Simulation summary

We ran r2SCAN on Ga2ZnCuY [I-4m2, No. 119] and found that its rigidity modulus is 48.4 GPa, its modulus of elasticity is 124 GPa, its lateral contraction ratio ν is 0.28, its crystal density is 6.83 g/cm³, its bulk modulus is 95.5 GPa and its A_U is 0.17.